CaIn₂O₆Sn [R3̄] by SevenNet-0 (machine-learned potential) -> unit cell volume (hexagonal axes) 446.1 Å³, number of atoms in the cell 30, volume per atom 14.87 Å³
Ga2Al4PAs5 [Cm] by GFN1-xTB (tight binding) -> cell volume V 533.2 Å³, number of atoms in the cell 24